Computed values

An interstitial Br atom (Br$_\text{i}$) in tetragonal TiMoAl$_{6}$ (P4/mmm, #123) was studied in r²SCAN (remark: with the framework broken), where its binding energy E$_{b}$ of one inserted Br atom equals -6.39 eV.